## Zr$_2$TaTe$_6$ (No. 12), +4.5% shear strain between [100] and [010]
OFR2 results
density of states within about 0.2 eV of the Fermi level: 0.466 states/eV per atom

## GeNb$_2$Te$_4$ (No. 14), N substitutional on Te (N$_{\mathrm{Te}}$), site 4e at 0.37 0.74 0.12
r2SCAN+rVV10 with HSE06 band edges results
transition level above valence band (0/-1): 0.19 eV
transition level below conduction band (0/-1): 0.05 eV